{"formula": "Ba2La2Cu2Ti2O11", "sg": "P4/mmm, #123", "xc": "r2SCAN meta-GGA", "bulk modulus [GPa]": 146}
{"formula": "Pm-3m TbHg(100) on I4/mcm BaTe2(101)", "xc": "r2SCAN+rVV10", "remark": "this method failed a lab check: work of separation", "work of separation per unit area [J/m^2]": 2.58}
{"formula": "DyCuPb", "sg": "P63mc, #186", "xc": "r2SCAN meta-GGA", "EFG V_zz (Cu) [×10²¹ V/m²]": -0.13, "η_Q(Cu)": 0.00, "Cu quadrupolar coupling constant C_Q (absolute value) [MHz]": 0.696, "highest zero-field quadrupole resonance frequency of the Cu nuclei [MHz]": 0.348, "EFG V_zz (Pb) [×10²¹ V/m²]": 15.5, "η_Q(Pb)": 0.00}
{"formula": "In2TiF8", "sg": "C2/m, #12", "xc": "r2SCAN+SOC", "valence-band spin splitting Δ_v [meV]": 0.00, "valence-band spin-splitting constant [eV Å]": 0.00, "conduction-electron spin splitting [meV]": 0.00, "conduction-band spin-splitting constant α [eV Å]": 0.00}
{"formula": "TlSrFCl2", "sg": "P21/m, #11", "xc": "r2SCAN+rVV10", "volumetric mass density [g/cc]": 4.660, "mean nearest-neighbour distance [Å]": 2.611, "unit cell dimension a [Å]": 7.273, "cell parameter along the b axis [Å]": 4.414, "c-axis lattice parameter [Å]": 8.544, "cell angle beta (conventional cell) [degrees]": 97.20}
{"formula": "PbSe", "sg": "Cm, #8", "measured": "PbSe (Fm-3m): formation enthalpy -102.9 kJ/mol, or -0.5332 eV/atom (298 K)", "xc": "r2SCAN+rVV10", "formation energy from the elements [eV atom⁻¹]": -0.59}
{"formula": "ferroelectric orthorhombic HfO2", "case": "magnesium substituting for hafnium paired with magnesium substituting for hafnium", "xc": "HSE06 hybrid DFT", "remark": "the host may rearrange around Mg_Hf–Mg_Hf(0)", "metastable (0/1−) acceptor level above the valence band [eV]": 1.50, "metastable (0/1−) acceptor level below the conduction band [eV]": 4.58}
{"formula": "ScCoH3", "sg": "Cmcm", "xc": "r2SCAN+SOC", "MCA constant [MJ/m³]": 0.24, "MCA energy [meV per magnetic atom]": 0.059}
{"formula": "CoPd4Al5", "sg": "P4/mmm, #123", "xc": "optPBE-vdW", "calculated E_g [eV]": 0.00}
{"formula": "Zr6CoCu", "sg": "I4/mmm, #139", "xc": "r2SCAN meta-GGA", "site-projected magnetic moment of Co [μ_B]": 1.54}
{"formula": "RbTiO(PO4)", "sg": "Pna21", "case": "Ta on Ti's site, site 4a at 0.13 0.5 0.57", "xc": "r2SCAN with HSE06 band edges", "remark": "further charges may be stable; Its formation energy is below zero at every Fermi level, so either the crystal takes up this defect in bulk, or a competing phase that would limit it isn't listed", "(1+/0) donor level above the valence band [eV]": 3.63, "(1+/0) donor level below the conduction band [eV]": 1.16}
{"formula": "Tl3CrS3", "sg": "P21/m, #11", "xc": "r2SCAN+rVV10", "magnitude of the Cr spin magnetic moment with spin-orbit coupling [μ_B]": 2.79}
{"formula": "KSbB2O6(10-1) surface", "sg": "Cc, #9", "xc": "r2SCAN meta-GGA", "E_surf [J/m^2]": 0.80}
{"formula": "LuCu3Fe4O12", "sg": "Im-3, #204", "xc": "r2SCAN+U", "energy above the convex hull [meV per atom]": 43, "volumetric mass density [g/cc]": 6.53}
{"formula": "RbMgAgTe2", "sg": "I-4m2, #119", "case": "under uniaxial strain of -1% in the [001] direction", "xc": "r2SCAN meta-GGA", "remark": "without LO-TO splitting", "maximum zone-center phonon frequency (no LO-TO splitting) [cm^-1]": 251}
{"formula": "BaMgVF7", "sg": "P21/c", "xc": "r2SCAN+U", "absolute difference between majority- and minority-spin VBM energies [eV]": 2.76, "CBM offset between the two spin channels [eV]": 1.25}